{"compound": "ordered SrIn0.5Ga1.5", "space_group": "No. 69", "method": "DFT-r2SCAN", "imaginary part of the dielectric constant due to interband transitions at 3 eV": 15, "imaginary part of the dielectric constant due to interband transitions at 5 eV": 5.7}
{"compound": "ZnFe4V", "space_group": "No. 216", "method": "DFT-r2SCAN", "imaginary part of the dielectric constant due to interband transitions at 0.5 eV": 61, "imaginary part of the dielectric constant due to interband transitions at 0.75 eV": 77, "imaginary part of the dielectric constant due to interband transitions at 1 eV": 55, "imaginary part of the dielectric constant due to interband transitions at 1.25 eV": 47, "imaginary part of the dielectric constant due to interband transitions at 1.5 eV": 27, "imaginary part of the dielectric constant due to interband transitions at 2 eV": 26}